[DFT (r2SCAN)] Y5ZrRu6 (space group Immm) (remark: metallic, and in good metals electrons carry most of the heat): bulk over shear modulus = 2.31, longitudinal sound speed = 4.96 km/s, transverse sound speed = 2.60 km/s, mean sound speed = 2.91 km/s, Debye temperature = 324 K, minimum lattice thermal conductivity = 0.79 W/(m K)
[DFT (r2SCAN)] Li3MnNp3Se8 (space group #166): site moments (Mn) = 4.15 μB, site moments (Np) = 3.50 μB
[r²SCAN+rVV10 with HSE06 band edges] C22H34Cu2I2O4S4 (space group #12), Va_H, crystallographic position 8j, x/a = 0.19, y/b = 0.2, z/c = 0.02: zero phonon line (hole capture at charge -1) = 3.24 eV, relaxation energy (hole capture at charge -1) = 0.86 eV, mean phonon energy (hole capture at charge -1) = 116 meV, lower bound on the Huang Rhys factor (hole capture at charge -1) = 7.4, classical barrier to nonradiative capture (hole capture at charge -1) = 1.65 eV, emission peak if radiative (hole capture at charge -1) = 2.38 eV
[r²SCAN+rVV10] Sr3BiP (space group #62): elastic constant (C11) = 61.4 GPa, elastic constant (C12) = 21.5 GPa, elastic constant (C13) = 28.3 GPa, elastic constant (C22) = 59.4 GPa, elastic constant (C23) = 21.8 GPa, elastic constant (C33) = 49.1 GPa
[DFT (r2SCAN)] KYW2O8 (space group C2/c): rms displacement at 298 K (W, a) = 0.068 Å, rms displacement at 298 K (W, b) = 0.066 Å, rms displacement at 298 K (W, c) = 0.066 Å, rms displacement at 298 K (O, a) = 0.094 Å, rms displacement at 298 K (O, b) = 0.090 Å, rms displacement at 298 K (O, c) = 0.091 Å
[hybrid DFT (HSE06)] Ag0.5Cu0.5AlO2 (space group #166), random mixed crystal: calculated band gap with spin-orbit coupling = 3.01 eV, least direct gap at the points calculated = 4.02 eV, calculated gap bowing = 0.65 eV
[r²SCAN+rVV10] ordered ZnSnSb1.5As0.5 (space group #5), (001) surface, Sb-terminated, with Zn beneath and, on the other side, Zn-terminated, with Sb beneath: mean surface energy = 0.71 J/m², mean tensile surface stress averaged over directions = 1.3 N/m
[DFT (r2SCAN)] Ru2PdPt3 (space group #123): nearest neighbours (Ru–Pt) = 2.69 Å, nearest neighbours (Pd–Pd) = 2.73 Å, nearest neighbours (Pt–Pt) = 2.73 Å
[r²SCAN+rVV10 with HSE06 band edges] monolayer phosphorene on Rh(110) (remark: the sheet didn't stay whole; this method failed a lab check: a barrier's change between two contacts, against spectra): electron barrier = 0.645 eV, hole barrier = 0.872 eV
[hybrid DFT (HSE06)] GeVTe6 (space group #12): calculated least direct gap = 0.64 eV, calculated band gap with spin-orbit coupling = 0.32 eV
[r²SCAN+SOC] Mn3AlC (space group Pm-3m): magnetic anisotropy constant = -1.41 MJ/m³, magnetic anisotropy energy = -0.18 meV per magnetic atom
[r²SCAN+rVV10] PdTeSe4 (space group #12): exfoliation energy = 22.7 meV/Å², exfoliation energy = 94 meV/atom, exfoliation energy from a better stacking = 23.8 meV/Å², layer ionisation energy = 5.28 eV
[DFT (r2SCAN)] SrCuP (space group P63/mmc): density = 4.88 g/cm³, energy above competing phases = -127 meV/atom, cohesive energy = 3.99 eV/atom, states at Fermi level = 0.05 per eV per atom
[DFT (r2SCAN)] Ta5Ir4Pd (space group #123): formation energy = -0.6 eV per atom
[hybrid DFT (HSE06)] LiNiSnO4 (space group Imma): sizes of the largest moments within atomic spheres (Ni) = 0.91 μB
[r²SCAN+rVV10 with HSE06 band edges] O1-NiO2 (space group P-3m1), interstitial O, in equilibrium with the phases into which the crystal would decompose (remark: further charges may be stable): formation energy with Fermi level at valence band top (charge 0) = 1.64 eV
[r²SCAN+rVV10 with HSE06 band edges] 1L-MgAl2Se4/1L-PbI2 (remark: this method failed a lab check: barrier for holes): hole barrier from the lower sheet into the upper = -1.44 eV
[r²SCAN+D4] GeAs2Se4 (space group R-3m): exfoliation energy = 17.0 meV/Å², depth of a free layer's highest filled level below the vacuum's = 5.279 eV, net moment of a free layer = 0 μB per nm², calculated excess of a free layer's least direct gap over its band gap = 0.06 eV, calculated excess of a free layer's band gap over the crystal's = 0.19 eV
[hybrid DFT (HSE06)] ZrFeRhAl (space group #216): calculated least direct gap = 0.86 eV
[r²SCAN with HSE06 band edges] AuAsO4 (space group C2/c), Si on As's site: unpaired electrons (charge 0) = 1, unpaired electrons (charge -1) = 0.00
[DFT-PBEsol] FeRuPt4Ni4 (space group P4mm), -0.75% biaxial strain in the (110) plane: magnetic moment = 0.6 μB per atom
[DFT (r2SCAN)] WPd6Cu (space group P4/mmm): unscreened plasma energy of free electrons = 3.36 eV, least unscreened plasma energy over polarisations = 3.08 eV, lowest plasmon = 22.11 eV, plasmonic quality −ε1/ε2 at 633 nm = 0.16, sunlight absorbed by an opaque piece = 33 %, daylight through a 10 nm film = 10 %
[r²SCAN shifted to the HSE06 gap] Ra2NdCu2NbO8 (space group P4/mmm) (remark: 4f levels left out): calculated onset above band gap = 0.50 eV, onset of direct absorption at 10 per μm = 3.11 eV, direct absorption at 589 nm = 0.00 per μm, efficiency of an ideal solar cell 0.5 μm thick by direct absorption = 3.8 %
[DFT (r2SCAN)] BaPd4Bi2 (space group #140): electrons per atom (filled shells, Ba 5p) = 6.0, band centre from the Fermi level (filled shells, Ba 5p) = -13.88 eV, electrons per atom (filled shells, Pd 4d) = 9.5, band centre from the Fermi level (filled shells, Pd 4d) = -2.74 eV, electrons per atom (filled shells, Bi 6s) = 1.7, band centre from the Fermi level (filled shells, Bi 6s) = -11.31 eV
[MACE-MPA-0 (machine-learned potential)] MnZnGa4O8 (space group #216), under biaxial strain of -1% in the (111) plane: volume = 11 Å³ per atom
[r²SCAN+rVV10] Ba4H4ICl3 (space group #99): electrons per atom (filled shells, Cl 3p) = 5.8, band centre from the valence band top (filled shells, Cl 3p) = -2.54 eV
[r²SCAN+U] SrCo3O(PO4)3 (space group #11): formation energy = -2.1 eV per atom
[hybrid DFT (HSE06)] KRuInH6 (space group P312): calculated least direct gap = 3.33 eV, calculated band gap with spin-orbit coupling = 3.23 eV
[DFT (r2SCAN)] Rh5Ge (space group #12): shortest distance from Ge to its first shell of neighbours = 2.674 Å, longest distance from Ge to its first shell of neighbours = 2.710 Å
[r²SCAN+U] Li5Fe3As2O10 (space group P1) (remark: without LO-TO splitting): highest zone-center phonon = 694 cm⁻¹
[DFT (r2SCAN)] Pb3O5 (space group #64): formation energy = -1.0 eV per atom
[DFT (r2SCAN)] β-Ti2Se, T/K = 300 (remark: metallic, and in good metals electrons carry most of the heat; the lattice part leaves out scattering by electrons, so may be too high): lattice thermal conductivity within one 100 nm grain (a) = 3.5 W/(m K), lattice thermal conductivity within one 100 nm grain (b) = 7.5 W/(m K), lattice thermal conductivity within one 100 nm grain (c) = 4.5 W/(m K)